First-principles data

r2SCAN run on NbLuSe4 (C2/c) finished: conventional cell volume (24 atoms) = 581.4 Å³
rev-vdW-DF2 run on SnCuO2 (Imma) finished: volume of the unit cell = 274.3 Å³, number of atoms in the cell = 16
HISS run on TiMo2TaSi4 (Pmm2) finished: cell volume = 116.1 Å³, number of atoms in the cell = 8
PBEsol run on RhSn2 (Fm-3m) finished: unit-cell volume (Z = 4) = 252.6 Å³
Stillinger-Weber (force field) run on Zn2TeSe (P-4m2) finished: unit cell volume = 102.6 Å³, number of formula units Z = 1
PBEsol run on L12 MgAg3 (Pm-3m) finished: cell volume V = 67.84 Å³, number of formula units Z = 1
r2SCAN+rVV10 run on ScLaC2 (Pm) finished: volume of the conventional unit cell (8 atoms) = 140.5 Å³
HSE06 run on Nb4W (P-1) finished: unit cell volume (Z = 1) = 86.60 Å³
PBEsol run on K2Al3Ga3 (R3m) finished: unit-cell volume (hexagonal axes) = 521.6 Å³, number of atoms in the cell = 24, volume per atom = 21.74 Å³
r2SCAN run on KAlS3 (Cmc21) finished: unit-cell volume = 506.6 Å³, number of atoms in the cell = 20
GFN1-xTB (tight binding) run on wurtzite GaAs (P63mc) finished: cell volume = 96.31 Å³, number of atoms in the cell = 4
PET-OMat-S+D3(BJ) (machine-learned potential) run on La2SH4 (R-3m) finished: volume of the conventional unit cell (hexagonal axes) = 297.3 Å³, number of atoms in the cell = 21
r2SCAN+rVV10 run on WLuN3 (Pmc21) finished: conventional cell volume (20 atoms) = 231.8 Å³, volume per atom = 11.59 Å³
PBEsol run on CuK2AsCl6 (Fm-3m) finished: unit-cell volume = 955.2 Å³, number of atoms in the cell = 40
PBE0 run on BaCs2Cl4 (I4/mmm) finished: unit-cell volume = 628.1 Å³, number of formula units Z = 2
r2SCAN run on Sn2CuCoZr2 (P3m1) finished: cell volume V = 111.8 Å³, number of formula units Z = 1, volume per atom = 18.63 Å³